Simulation summary

Formula & Symmetry & System & observed & Functional & Remark & Result \\
\hline
tetragonal beryllium molybdenum oxide (Be$_{15}$MoO$_{16}$) & I$\bar{4}$2m & - & - & r²SCAN & - & density 3.44 g/cm³; cohesive energy 6.05 eV/atom \\
tetragonal Ta-Pd compound Ta$_5$Pd$_2$ & I4/mmm & - & - & r²SCAN & - & density 15.43 g/cm³; energy above competing phases 150 meV/atom; cohesive energy 6.93 eV/atom; states at Fermi level 1.16 per eV per atom \\
Au2TaF3 & R-3m & - & - & r²SCAN & - & density 8.48 g/cm³; energy above competing phases 377 meV/atom; cohesive energy 4.63 eV/atom; states at Fermi level 0.21 per eV per atom \\
orthorhombic GeF$_2$ & P2$_1$2$_1$2$_1$ & - & density 3.64 g/cm³ (orthorhombic, 298 K), cohesive energy 4.19 eV per atom (heats of formation) & r²SCAN & - & density 3.75 g/cm³; cohesive energy 4.05 eV/atom \\
rhombohedral Y-Pt-In compound YPt$_6$In$_2$ & R3m & - & - & r²SCAN & - & density 14.28 g/cm³; cohesive energy 5.41 eV/atom; states at Fermi level 0.489 per eV per atom \\
hexagonal rhodium antimonide (RhSb) & P6$_3$/mmc & nonmagnetic calculation & RhSb (Pnma): density 10.27 g/cm³ (X-ray) & r2SCAN+rVV10 & - & density 9.84 g/cm³; cohesive energy 4.83 eV/atom; states at Fermi level 0.425 per eV per atom \\
melt-quenched amorphous germanium-antimony-tellurium-selenium (15 at.% Ge, 11 at.% Sb, 46 at.% Te and 28 at.% Se) & - & - & - & r2SCAN+rVV10 & a learned potential made the glass & density 5.212 g/cm³; Young's modulus 18.763 GPa; mean coordination 2.463; mean bond length 2.632 Å; formation energy -0.047 eV/atom \\
hexagonal iridium boride (IrB) & P6$_3$mc & - & - & r²SCAN & - & density 12.85 g/cm³; energy above competing phases 355 meV/atom; cohesive energy 6.53 eV/atom; states at Fermi level 0.21 per eV per atom \\